Simulation summary

## NH4Cl3 (R3m)
DFT (r2SCAN) results
magnetic moment: 0.00 μB per atom

## ZrSnS2 (P6_3/mmc)
DFT (r2SCAN) results
magnetic moment: 0.00 μB per atom

## CaPd2Zn (I4/mmm)
DFT (r2SCAN) results
magnetic moment: 0.00 μB per atom

## RbZnAlP2 (P6_3mc)
DFT (r2SCAN) results
magnetic moment: 0.00 μB per atom

## Sr2ScVO6 (R32)
DFT (r2SCAN) results
magnetic moment: 0.00 μB per atom

## Na2(BH4)Cl (P-4m2)
DFT (r2SCAN) results
magnetic moment: 0.00 μB per atom

## ScZrNiSi2 (C2/m)
DFT (r2SCAN) results
magnetic moment: 0.00 μB per atom

## Li2MgGa3 (R-3m)
DFT (r2SCAN) results
magnetic moment: 0.00 μB per atom